1. Na3VOS3 [Pnma]: DFT (r2SCAN) zz component of the V electric-field-gradient tensor in its principal axis system 1.88 ×10²¹ V/m², ηQ(V) 0.51, magnitude of e²qQ/h at the V site 2.36 MHz, max. NQR freq. (V) 0.493 MHz, zz component of the O electric-field-gradient tensor in its principal axis system -0.38 ×10²¹ V/m², ηQ(O) 0.54
2. C8H8BrNOTe [C2/c]: r²SCAN+rVV10 Bader volume averaged over C sites 10.0 Å3, Bader volume averaged over H sites 6.6 Å3, Bader volume averaged over O sites 14.4 Å3, Bader volume averaged over N sites 14.1 Å3, Bader volume averaged over Te sites 31.0 Å3, Bader volume averaged over Br sites 38.6 Å3
3. Lu6Ge4O17(001) slab [P2/c], terminated by Lu over O and O, from the bulk band edges: DFT (r2SCAN) CBM depth below vacuum 1.39 eV
4. Pb4CdTe3Se2 [C2/m]: DFT (r2SCAN) mass density 7.804 g/cm3, mean distance to the closest neighbouring atom 3.001 Å, unit-cell parameter a 14.00 Å, unit-cell edge length b 6.343 Å, unit cell dimension c 9.888 Å, conventional unit cell angle β 134.1 degrees
5. Mn5B3 [I4/mcm]: DFT (r2SCAN) Mn 3d partial density of states at the Fermi level per eV per Mn atom 0.54, B 2p partial density of states at the Fermi level per eV per B atom 0.079
6. ZrTiBi [Cmcm]: DFT (r2SCAN) magnitude of e²qQ/h at the Ti site 8.19 MHz, max. NQR freq. (Ti) 1.74 MHz, zz component of the Bi electric-field-gradient tensor in its principal axis system -14.5 ×10²¹ V/m², ηQ(Bi) 0.18, magnitude of e²qQ/h at the Bi site 148 MHz, max. NQR freq. (Bi) 24.7 MHz
7. Cs2Pt [P63/mmc]: DFT (r2SCAN) static dielectric constant κ 26.0
8. LaIr2GaP [P4/nmm]: DFT (r2SCAN) second-order elastic constant C11 207 GPa, second-order elastic constant C12 164 GPa, second-order elastic constant C13 138 GPa, second-order elastic constant C33 246 GPa, second-order elastic constant C44 81.0 GPa, second-order elastic constant C66 68.4 GPa